Al₁₁PtSr (space group C2/m, no. 12)
functional: r²SCAN
electric field gradient (EFG) Vzz at strontium nuclei: -1.57 ×10²¹ V/m²
electric field gradient asymmetry η at the strontium nucleus: 0.71
abs(CQ) for Sr: 11.6 MHz
frequency of the uppermost Sr NQR line: 1.84 MHz

Cu₂Ba₃Sb₄ (space group C2/m, no. 12)
functional: r2SCAN+rVV10
electric field gradient (EFG) Vzz at copper nuclei: -2.22 ×10²¹ V/m²
electric field gradient asymmetry η at the copper nucleus: 0.94
abs(CQ) for Cu: 11.8 MHz
frequency of the uppermost Cu NQR line: 6.72 MHz

Ca2Pt4CuSb3 (space group P-4m2)
functional: r²SCAN
electric field gradient (EFG) Vzz at calcium nuclei: 0.19 ×10²¹ V/m²
electric field gradient asymmetry η at the calcium nucleus: 0.78
abs(CQ) for Ca: 0.186 MHz
frequency of the uppermost Ca NQR line: 0.037 MHz
electric field gradient (EFG) Vzz at copper nuclei: 1.36 ×10²¹ V/m²
electric field gradient asymmetry η at the copper nucleus: 0.00

RhLaSr₂ (space group P4/nmm, no. 129)
functional: r²SCAN
electric field gradient (EFG) Vzz at lanthanum nuclei: 3.27 ×10²¹ V/m²
electric field gradient asymmetry η at the lanthanum nucleus: 0.00
abs(CQ) for La: 16.3 MHz
frequency of the uppermost La NQR line: 3.49 MHz
electric field gradient (EFG) Vzz at rhodium nuclei: 0.78 ×10²¹ V/m²
electric field gradient asymmetry η at the rhodium nucleus: 0.00

La3Ni7Cu2 (space group R-3m)
functional: r²SCAN
electric field gradient (EFG) Vzz at copper nuclei: -5.48 ×10²¹ V/m²
electric field gradient asymmetry η at the copper nucleus: 0.00
abs(CQ) for Cu: 29.2 MHz
frequency of the uppermost Cu NQR line: 14.6 MHz

Hf6CoCu (space group I4/mmm)
functional: r²SCAN
electric field gradient (EFG) Vzz at cobalt nuclei: -2.43 ×10²¹ V/m²
electric field gradient asymmetry η at the cobalt nucleus: 0.00
abs(CQ) for Co: 24.7 MHz
frequency of the uppermost Co NQR line: 5.30 MHz
electric field gradient (EFG) Vzz at copper nuclei: -1.83 ×10²¹ V/m²
electric field gradient asymmetry η at the copper nucleus: 0.00

Mo₂Cs₃I₉ (space group P6₃/mmc, no. 194)
functional: r2SCAN+U+rVV10
electric field gradient (EFG) Vzz at molybdenum nuclei: -0.07 ×10²¹ V/m²
electric field gradient asymmetry η at the molybdenum nucleus: 0.51
abs(CQ) for Mo: 0.037 MHz
frequency of the uppermost Mo NQR line: 0.011 MHz

PdTiB (space group Cmcm, no. 63)
functional: r²SCAN
electric field gradient (EFG) Vzz at titanium nuclei: 1.27 ×10²¹ V/m²
electric field gradient asymmetry η at the titanium nucleus: 0.15
abs(CQ) for Ti: 7.60 MHz
frequency of the uppermost Ti NQR line: 1.63 MHz
electric field gradient (EFG) Vzz at palladium nuclei: -9.59 ×10²¹ V/m²
electric field gradient asymmetry η at the palladium nucleus: 0.08

Mg2RhGe2 (space group C2/m)
functional: r²SCAN
electric field gradient (EFG) Vzz at rhodium nuclei: -5.39 ×10²¹ V/m²
electric field gradient asymmetry η at the rhodium nucleus: 0.05

Sn₃Rh₄NiSr₂ (space group P4̄m2, no. 115)
functional: r²SCAN
electric field gradient (EFG) Vzz at strontium nuclei: 0.70 ×10²¹ V/m²
electric field gradient asymmetry η at the strontium nucleus: 0.94
abs(CQ) for Sr: 5.14 MHz
frequency of the uppermost Sr NQR line: 0.792 MHz
electric field gradient (EFG) Vzz at nickel nuclei: 1.07 ×10²¹ V/m²
electric field gradient asymmetry η at the nickel nucleus: 0.00

FrAg2AuS2 (space group C2/m)
functional: r2SCAN+rVV10
electric field gradient (EFG) Vzz at francium nuclei: 16.2 ×10²¹ V/m²
electric field gradient asymmetry η at the francium nucleus: 0.41
electric field gradient (EFG) Vzz at silver nuclei: -21.0 ×10²¹ V/m²
electric field gradient asymmetry η at the silver nucleus: 0.11
electric field gradient (EFG) Vzz at sulfur nuclei: 4.12 ×10²¹ V/m²
electric field gradient asymmetry η at the sulfur nucleus: 0.88

Ti₃O (space group Cmmm, no. 65)
functional: r²SCAN
electric field gradient (EFG) Vzz at oxygen nuclei: 0.79 ×10²¹ V/m²
electric field gradient asymmetry η at the oxygen nucleus: 0.99
abs(CQ) for O: 0.489 MHz
frequency of the uppermost O NQR line: 0.130 MHz